Calculations on Mg2LaHgP3 (space group P6_3/mmc, No. 194) with r²SCAN yield a formation energy of -0.88 eV/atom.
Calculations on C23H13Cl2NO (space group P-1) with r²SCAN+rVV10 shifted to the HSE06 gap yield a calculated onset above band gap of 0.00 eV, an onset of direct absorption at 10 per μm of 2.25 eV, a direct absorption at 589 nm of 0.00 per μm and an efficiency of an ideal solar cell 0.5 μm thick by direct absorption of 16.7 %.
Calculations on C15H6F4INO (space group P2_1, No. 4) with r²SCAN+rVV10 yield a quadrupole coupling size (N) of 3.57 MHz, a highest NQR line (N) of 2.91 MHz, a field gradient Vzz (I) of 116 ×10²¹ V/m², a field gradient's asymmetry (I) of 0.10, a quadrupole coupling size (I) of 1933 MHz and a highest NQR line (I) of 579 MHz.
With r²SCAN, we obtain for Mo6Fe11C5 (space group C2/m, No. 12) a magnetic moment of 1.29 μB/atom.
With r²SCAN+U, we obtain for LaNiO3 (space group Pnma, No. 62) a mean Bader basin volume (La) of 17.0 Å³, a mean Bader basin volume (Ni) of 7.2 Å³ and a mean Bader basin volume (O) of 10.9 Å³.
Calculations on Ti5TaC6 (space group C2/m, No. 12) with r²SCAN yield a states at the Fermi level of 0.18 per eV per atom.
Calculations on Li_Mg in melilite-type Ba2MgSi2O7 with r²SCAN with HSE06 band edges (remark: further charges may be stable) yield an emission width at 300 K (electron capture at charge 0) of 0.76 eV.
Calculations on Na2Ru2O7 (space group C2/m, No. 12) with r²SCAN yield a calculated band gap of 0.90 eV.
Calculations on the P6_3/mmc MoSe2(0001)/I4/mmm Sr3Ti2O7(001) heterojunction with r²SCAN+rVV10 with HSE06 band edges yield a valence offset (film less substrate) of 0.0224 eV and a conduction offset (film less substrate) of -2.03 eV.
With HSE, we obtain for KCu2F5 (space group C2/c, No. 15) a calculated band gap of 4.56 eV.
With HSE, we obtain for the Be 1s core level of NaBeSb (space group P63/mmc) a binding energy from the valence band top of 112.06 eV.
With r²SCAN+rVV10, we obtain for C12H18N2O2 (space group P2_1/c, No. 14) an energy above hull of 110 meV/atom, a cohesive energy of 4.65 eV/atom and a density of 1.46 g/cm³.
Calculations on BaSrSe2O6 (space group R-3, No. 148) (+1.5% uniaxial strain along [1-100]) with GGA-PBEsol yield a lowest optical phonon at the zone centre (negative if imaginary) of 75.80 cm⁻¹, a mean electronic relative permittivity of 3.308 and a long-wavelength refractive index (mean over directions) of 1.819.
With r²SCAN shifted to the HSE06 gap, we obtain for Li5Ca9(BO3)7F2 (space group P1, No. 1) an onset of direct absorption at 1 per μm of 7.10 eV, a calculated onset above band gap of 1.08 eV, an onset of direct absorption at 10 per μm of 7.89 eV, a direct absorption at 589 nm of 0.00 per μm and an efficiency of an ideal solar cell 0.5 μm thick by direct absorption of 0.0 %.
With HISS, we obtain for the (101) face of ZrRh5Al4 (space group P4/mmm, No. 123) (8.7 Å film) a density of states within about 0.2 eV of the Fermi level of 0.252 states/eV per atom.
With r²SCAN+rVV10, we obtain for Na4U3S8 (space group R-3m) a volume of 26.2 Å³/atom.
Calculations on NiMn2(PO4)3 (space group C2, No. 5) with r²SCAN+U yield a largest spin moment within a sphere of 3.27 μB, a mean spin splitting in the top 1 eV of filled states of 0.008 eV, a mean spin splitting in the bottom 1 eV of empty states of 0.020 eV and a best other order less best altermagnet of 1.3 meV per magnetic atom.
With r²SCAN, we obtain for Eu(SeO3)Cl (space group Pnma, No. 62) a distance to the next valence band of its spin of 0.00 eV.
With HSE, we obtain for CuRhO3 (space group Cmmm) a sizes of the largest moments within atomic spheres (Cu) of 0.76 μB, a sizes of the largest moments within atomic spheres (Rh) of 0.29 μB and a sizes of the largest moments within atomic spheres (O) of 0.14 μB.
With r²SCAN+rVV10, we obtain for Hf3Se4 (space group P63/mmc) a formation energy of -1.33 eV/atom.
Calculations on amorphous Sb38As20Te42 with r²SCAN+rVV10 (remark: a learned potential made the glass; this method failed its lab check; its conductivities tend to be low) yield a Allen-Feldman thermal conductivity at 300 K of 0.153 W/(m K) and a thermal diffusivity at 300 K of 0.125 mm²/s.
Calculations on Au2GaAl6 (space group Immm) with r²SCAN yield an interband ε2 (0.5 eV) of 84, an interband ε2 (0.75 eV) of 27, an interband ε2 (1 eV) of 15, an interband ε2 (1.25 eV) of 9.5, an interband ε2 (1.5 eV) of 8.1 and an interband ε2 (2 eV) of 9.9.
Calculations on VAt2 (space group P-3m1, No. 164) with r²SCAN+rVV10 yield a sizes of spin moments (with spin-orbit coupling, V) of 2.73 μB.
With r²SCAN, we obtain for the 237Np Mössbauer spectrum of Na4Sc3NpS8 (space group R-3m) an isomer shift against NpAl2 (Np) of 15 mm/s.
With r²SCAN+rVV10, we obtain for Sc6Bi2Sb3Te (space group C2/m, No. 12) an interband ε2 (0.5 eV) of 4.5, an interband ε2 (0.75 eV) of 8.6, an interband ε2 (1 eV) of 11, an interband ε2 (1.25 eV) of 12, an interband ε2 (1.5 eV) of 13 and an interband ε2 (2 eV) of 14.
Calculations on LaFe2GeP (space group I4mm, No. 107) with r²SCAN yield a field gradient Vzz (Ge) of 9.76 ×10²¹ V/m², a field gradient's asymmetry (Ge) of 0.20, a quadrupole coupling size (Ge) of 46.2 MHz, a highest NQR line (Ge) of 7.68 MHz, a field gradient Vzz (P) of 5.13 ×10²¹ V/m² and a field gradient's asymmetry (P) of 0.15.
Calculations on a V_O-N_O pair in bixbyite In2O3 (space group Ia-3, No. 206) with r²SCAN (remark: the host may rearrange around N_O–v_O(+6); N_O–v_O(+6) may not be converged) yield a metastable transition level above valence band (+6/+5) of -0.29 eV.
Calculations on TiCo7 (space group Fm-3m, No. 225) (-0.75% biaxial strain in the (001) plane) with DFT-LDA yield a density of states within about 0.2 eV of the Fermi level of 1.286 states/eV per atom, a spin polarisation near the Fermi level of -32.53 %, a largest spin moment on one atom of 1.295 μB, an energy relative to the unstrained cell of 1.160 meV/atom and a mean in-plane stress, positive in tension of -2.263 GPa.
Calculations on Rb2KSbS4 (space group I-42m, No. 121) with r²SCAN+rVV10 yield a field gradient Vzz (Rb) of -7.28 ×10²¹ V/m², a field gradient's asymmetry (Rb) of 0.19, a quadrupole coupling size (Rb) of 23.5 MHz, a highest NQR line (Rb) of 11.8 MHz, a field gradient Vzz (K) of -3.15 ×10²¹ V/m² and a field gradient's asymmetry (K) of 0.00.
With r²SCAN, we obtain for RbSc(CO3)2 (space group C2/c, No. 15) an energy above hull of 11 meV/atom, a cohesive energy of 5.96 eV/atom and a density of 3.12 g/cm³.
With GGA-PBEsol, we obtain for L21 TaRu2Al a formation energy of -0.72 eV/atom.
With r²SCAN, we obtain for ScReB4 (space group Pbam, No. 55) a calculated band gap of 0.00 eV.